| Formula | Symmetry | Theory | Result |
|---|---|---|---|
| IrPY | P6̄m2, No. 187 | vdW-DF3-opt1 | volume of the conventional unit cell 55.49 Å³; number of formula units Z 1 |
| Mg2ScPd3 | P4/mmm | vdW-DF-cx | unit cell volume (6 atoms) 98.02 Å³; volume per atom 16.34 Å³ |
| BaMnPAs | I4/mmm | PET-OMat-S (machine-learned potential) | unit cell volume 353.7 Å³; number of formula units Z 4 |
| N₅ZnZr₄ | Pmm2, No. 25 | r²SCAN-L | volume of the unit cell 280.6 Å³; number of atoms in the cell 20; volume per atom 14.03 Å³ |